r²SCAN run on monoclinic Sr₂Ag₂Sn₃ (C2/m, monoclinic) finished: ε″ (interband, 0.5 eV) = 57, ε″ (interband, 0.75 eV) = 38, ε″ (interband, 1 eV) = 33, ε″ (interband, 1.25 eV) = 25, ε″ (interband, 1.5 eV) = 21, ε″ (interband, 2 eV) = 16
r2SCAN+U run on orthorhombic KCuGaF₆ (Pnma, orthorhombic) finished: shortest Cu–F distance = 1.87 Å, shortest Ga–F distance = 1.87 Å, shortest K–F distance = 2.81 Å